Calculations on SrScGe [P4/nmm, No. 129] with DFT (r2SCAN) yield a solar absorptance α_s (opaque) of 60 %, a VLT (10 nm film) of 30 %, a width of the photon-energy range with hyperbolic dispersion of 0.00 eV and a ⟨ε_2^inter⟩ (800–2500 nm) of 8.6. Calculations on HfTe [P-6m2, No. 187] with DFT (r2SCAN) yield a solar absorptance α_s (opaque) of 52 %, a VLT (10 nm film) of 29 %, a width of the photon-energy range with hyperbolic dispersion of 0.00 eV and a ⟨ε_2^inter⟩ (800–2500 nm) of 20. Calculations on ordered Ga0.5Al0.5O [R-3m, No. 166] with DFT (r2SCAN) yield a solar absorptance α_s (opaque) of 63 %, a width of the photon-energy range with hyperbolic dispersion of 0.00 eV and a ⟨ε_2^inter⟩ (800–2500 nm) of 8.0.